Simulation summary

crystal, space group, functional, field gradient Vzz (Br) [×10²¹ V/m²], field gradient's asymmetry (Br), quadrupole coupling size (Br) [MHz], highest NQR line (Br) [MHz]
Ge3BrCl5, C2/m, r2SCAN+rVV10, -28.4, 0.69, 212, 114